Computed values

Co$_3$Ru in P4/mmm, #123, in the MnCo$_3$ lattice by GGA-PBEsol (remark: doubtful) => ⟨d$_{NN}$⟩ (Ru site, 8-fold coordination) 2.493 Å